YCuGa2 (Cmmm); DFT-r2SCAN; cell volume V: 292.6 Å³; number of formula units Z: 4
Ga₃AlN₄ (P3m1); MACE-MPA-0 (machine-learned potential); cell volume V: 91.54 Å³; number of formula units Z: 1
fcc NiH; BLYP; cell volume V: 54.17 Å³; number of formula units Z: 4
Si₃Ge₂Sn (Imm2); DFT-PBEsol; cell volume V (12 atoms): 277.9 Å³
K₄MgP₁₄ (C2/c); DFT-r2SCAN; cell volume V (Z = 4): 2081 Å³
Li2MoO4 (Fd-3m); DFT-PBEsol; cell volume V: 589.8 Å³; number of formula units Z: 8
Y2Ni3 (Cmce); SevenNet-0 (machine-learned potential); cell volume V (20 atoms): 354.0 Å³
LaNi₂Al₃ (Cmcm); DFT-r2SCAN; cell volume V (24 atoms): 418.8 Å³
Cu₄SnSb₁₀ (R3m); DFT (LDA); cell volume V (hexagonal axes, 45 atoms): 1369 Å³
tetragonal SrTiO3 (I4/mcm); MACE-MPA-0 (machine-learned potential); cell volume V: 245.0 Å³; number of atoms in the cell: 20
pyrochlore AgSbO₃; DFT-r2SCAN; cell volume V: 1088 Å³; number of atoms in the cell: 80; volume per atom: 13.60 Å³
Y₄HfN₅ (I4/m); DFT-r2SCAN; cell volume V (Z = 2): 277.8 Å³; volume per atom: 13.89 Å³